{"formula": "TiCo3Ni5", "sg": "Imm2", "xc": "EAM (force field)", "unit-cell volume [Å³]": 208.4, "number of atoms in the cell": 18}
{"formula": "ordered Mg0.5Cd0.5GeO2", "sg": "Pm", "xc": "DFT-PBE", "volume of the unit cell (8 atoms) [Å³]": 144.7}
{"formula": "Cu2AgSn2", "sg": "P3m1", "xc": "DFT-PBE", "unit cell volume (Z = 1) [Å³]": 97.44}
{"formula": "Sc2Au3Al5", "sg": "Cmc2_1", "xc": "DFT-r2SCAN", "conventional cell volume (40 atoms) [Å³]": 709.6, "volume per atom [Å³]": 17.74}